r²SCAN+rVV10 predicts that triclinic C28H28O2P2 (#2) has an electron mass 2° off the [110] direction of 1.9 m_e, an electron mass 34° off the [1−11] direction of 11 m_e and an electron mass 12° off the [011] direction of 15 m_e.
DFT-r2SCAN gives monoclinic NaSr2RuO6 (#14) a NN Ru–O separation of 1.88 angstrom, a NN Na–O separation of 2.25 angstrom and a NN Sr–O separation of 2.50 angstrom.
DFT-r2SCAN gives trigonal HgBe4TeSe3 (#156) (temperature: 300) a lattice thermal conductivity along the most conductive direction at room temperature (BTE, r2SCAN) of 18.87 W/m-K, a r2SCAN-BTE orientationally averaged lattice thermal conductivity at room temperature in the isotopically pure limit of 16.49 W/m-K, a four-phonon scattering rate of heat-carrying phonons normalized to their total rate at room temperature (Boltzmann equation, r2SCAN functional) of 11.2 %, a cutoff MFP giving half of the total lattice thermal conductivity at room temperature by the BTE with the r2SCAN meta-GGA of 40.4 nm, an a-axis lattice thermal conductivity at room temperature (r2SCAN, phonon BTE) of 18.87 W/m-K and a b-axis κl at room temperature obtained by solving the BTE with the r²SCAN functional of 18.87 W/m-K.
DFT-r2SCAN gives hexagonal FeNi4Rh (#191) a 3d-projected electron count per Fe site in the occupied bands of 6.5, a Fe 3d-band center vs. EF (occupied states) of -3.59 eV, a 3d-projected electron count per Ni site in the occupied bands of 8.8, a Ni 3d-band center vs. EF (occupied states) of -2.28 eV, a 4d-projected electron count per Rh site in the occupied bands of 8.4 and a Rh 4d-band center vs. EF (occupied states) of -2.96 eV.
DFT-r2SCAN predicts that tetragonal TaZn2Al (#123) (remark: metallic, and in good metals electrons carry most of the heat) has a K/G of 1.53, a longitudinal sound velocity of 5.36 km s⁻¹, a shear wave velocity of 3.17 km s⁻¹, a mean sound velocity vm of 3.51 km s⁻¹, a characteristic Debye temperature Θ of 425 K and a theoretical minimum κL of 1.1 W/m-K.
DFT-HSE06 gives the complex formed by a Zr-on-Hf substitution and the Hf vacancy in orthorhombic hafnium dioxide (#29) (remark: Zr_Hf–v_Hf(0) has rearranged away from the named sites; the host may rearrange around Zr_Hf–v_Hf(0); Zr_Hf–v_Hf can rearrange into a lower defect; v_Hf(0) can rearrange into a lower defect; the host may rearrange around v_Hf(0); v_Hf can rearrange into a lower defect) an association energy for (Zr(Hf)-V(Hf))[0] formed from Zr(Hf)[0] + V(Hf)[0] (positive = bound) of 0.04 eV.
DFT-HSE06 gives a N-on-O substitution in monoclinic C10H8Cl4O6Pb (#15) (Wyckoff position 8f (0.12, 0.09, 0.71)) a trap level Et − Ev (+1/0) of 0.64 eV, a trap depth Ec − Et (+1/0) of 4.03 eV, a trap level Et − Ev (0/-1) of 1.89 eV and a trap depth Ec − Et (0/-1) of 2.79 eV.
r²SCAN shifted to the HSE06 gap predicts that cubic CsBaRhF6 (#216) has a static refractive index n(0) of 1.61, an electronic contribution to the dielectric constant of 2.60, a refractive index at 589 nm of 1.63, an Abbe's number of 65, a photon energy hν at the 1 per micron onset of direct absorption of 4.99 eV and a calculated absorption onset energy minus bandgap of 0.35 eV.
DFT-r2SCAN gives hexagonal Ca2ZrIr3 (#194) a shear modulus of 44.8 GPa, a modulus of elasticity in tension of 121 GPa, a Poisson's ratio of 0.35, a ρ_calc of 10.7 g/cm³, a bulk modulus B of 137 GPa and an AU of 1.1.
DFT-r2SCAN predicts that matlockite-type strontium fluorobromide (#129) has a ΔE_hull of 0.0 meV atom⁻¹, a cohesive energy of the solid of 4.72 eV atom⁻¹ and a ρ_calc of 4.70 g/cm³.
DFT-r2SCAN gives orthorhombic Ca2ZnO3 (#71) (remark: has imaginary modes) a wavenumber of the most imaginary phonon mode of -127 1/cm, a phonon cutoff frequency of 593 1/cm and a frequency of the highest longitudinal optical (LO) mode at the Γ point of 593 1/cm.
r²SCAN with HSE06 band edges predicts that crystalline NbZn/a-ZrO2, with 7 O/nm² at the interface (remark: a learned potential made the glass; doubtful) has a p-type Schottky barrier height of 3.838 eV.
DFT-r2SCAN predicts that the (101) surface of V3Zn2 (I4/mmm) (ending in Zn over V) has a μ_loc (topmost V atoms) of 1.56 Bohr magnetons.
DFT-r2SCAN gives orthorhombic lead aluminate (#40) a K/G of 1.80, a longitudinal sound velocity of 4.89 km s⁻¹, a shear wave velocity of 2.76 km s⁻¹, a mean sound velocity vm of 3.07 km s⁻¹, a characteristic Debye temperature Θ of 377 K and a theoretical minimum κL of 0.99 W/m-K.
DFT-r2SCAN predicts that orthorhombic Y3Zn3Si2 (#63) has a bare plasma frequency ωpl of 2.84 eV, an RMS Fermi velocity of 3.89 ×10⁵ m/s, a λ × ρ0 of 25.0 ×10⁻¹⁶ Ω m², a ħω_p,min of 2.17 eV, a largest principal plasma frequency of 3.74 eV and an electrical resistivity times electron mean free path (ρ·λ) for transport along the best axis of 15.0 ×10⁻¹⁶ Ω m².
DFT-r2SCAN gives Ba2HfZrO6 (Fm-3m) (at 600 K) a median free path ℓ of the phonons that carry heat of 1.8 nm, a median group velocity vg of the heat carriers of 2.9 km s⁻¹ and a median heat-carrier lifetime of 0.77 ps.